When Ga2PAs in P21/m is calculated with PET-OMAD-S (machine-learned potential), the frequency of the lowest Γ-point optical mode (negative values denote imaginary frequencies) is 48.49 1/cm, the average linear CTE at 300 K is 7.293 ppm/°C, the Grüneisen γ(300 K) is 0.815, the constant-pressure heat capacity at 300 K is 91.40 J/(mol K) and the absolute entropy at 298.15 K is 123.36 J/(mol K). Experiment gives GaP0.5As0.5 (alloy, F-43m) a linear thermal expansion coefficient of 5.91 10⁻⁶/K (lattice constant measurements).